Simulation summary

According to r²SCAN, InPdZn₂ in #194 has a mean Bader charge on palladium atoms of -0.88 e, a mean Bader charge on zinc atoms of 0.22 e and a mean Bader charge on indium atoms of 0.45 e.

At the r2SCAN+rVV10 level, Pa₂Se₆Sr in #162 shows a mean Bader charge on strontium atoms of 1.57 e, a mean Bader charge on protactinium atoms of 2.19 e and a mean Bader charge on selenium atoms of -0.99 e.

According to r²SCAN, C₂Nb₃ in #164 has a mean Bader charge on niobium atoms of 1.24 e and a mean Bader charge on carbon atoms of -1.86 e.

According to r²SCAN, BaCuAl in Pnma has a mean Bader charge on barium atoms of 1.17 e, a mean Bader charge on copper atoms of -1.74 e and a mean Bader charge on aluminum atoms of 0.57 e.